Simulation summary

GaSi31O64 (C2) | DFT (r2SCAN) (remark: the magnetic order is undecided) | net magnetic moment per formula unit 1.00 μB
CdAl3PbAs5 (No. 160) | DFT (r2SCAN) | magnetic moment 0.00 μB per formula unit
GaAlSe2S (No. 164) | r2SCAN+rVV10 | net moment per formula unit 0.00 μB
FrCaBr3 (No. 221) | HSEsol | net magnetic moment 0.00 μB/formula unit
MnRu3Ge8 (No. 123) | DFT (r2SCAN) | total magnetic moment 0.00 μB per formula unit
ZrTiMoO7 (No. 14) | r2SCAN+rVV10 | magnetic moment per formula unit 0.00 μB
Li3Ba3Ag2 (No. 63) | r2SCAN+rVV10 (remark: the magnetic order is undecided) | net magnetic moment 0.38 μB/formula unit
LaThBiTe (No. 129) | DFT (r2SCAN) | total spin moment per formula unit 1.34 μB